Calculated properties

BeCuF₄ (space group C2/c) (temperature: 300) was studied in Boltzmann equation in PET-MAD, on a structure that the potential relaxed and DFT didn't, where its share of the lattice thermal conductivity that is tunnelling between modes at 300 K by the Boltzmann equation in a learned potential equals 9.12 %, its share of the heat-carrying phonons' scattering that is by four-phonon collisions at 300 K by the Boltzmann equation in a learned potential equals 10.4 %, its free path beyond which half of the heat is carried at 300 K by the Boltzmann equation in a learned potential equals 16.1 nm, its lattice thermal conductivity along a at 300 K by the Boltzmann equation in a learned potential equals 4.59 W/(m K), its lattice thermal conductivity along b at 300 K by the Boltzmann equation in a learned potential equals 4.10 W/(m K) and its lattice thermal conductivity along c at 300 K by the Boltzmann equation in a learned potential equals 3.50 W/(m K).

Al₂Ge₄O₁₂ (space group P1̄) (temperature: 300, grain: 20) was studied in Boltzmann equation in PET-OMAD, on a structure that the potential relaxed and DFT didn't, where its share of the lattice thermal conductivity that is tunnelling between modes at 300 K by the Boltzmann equation in a learned potential equals 3.05 %, its share of the heat-carrying phonons' scattering that is by four-phonon collisions at 300 K by the Boltzmann equation in a learned potential equals 9.7 %, its free path beyond which half of the heat is carried at 300 K by the Boltzmann equation in a learned potential equals 42.0 nm, its lattice thermal conductivity along a at 300 K by the Boltzmann equation in a learned potential equals 13.91 W/(m K), its lattice thermal conductivity along b at 300 K by the Boltzmann equation in a learned potential equals 13.57 W/(m K) and its lattice thermal conductivity along c at 300 K by the Boltzmann equation in a learned potential equals 1.60 W/(m K).